## ScAmSe3 (Cmcm)
r2SCAN results
Sc-3d N(EF) per eV per Sc atom: 0.078
Am-6d N(EF) per eV per Am atom: 0.10
Am-5f N(EF) per eV per Am atom: 1.81
Se-4p N(EF) per eV per Se atom: 0.26

## Ti8IrPd3 (P4/mmm)
r2SCAN results
Ti-3d N(EF) per eV per Ti atom: 0.57
Ir-5d N(EF) per eV per Ir atom: 0.27
Pd-4d N(EF) per eV per Pd atom: 0.22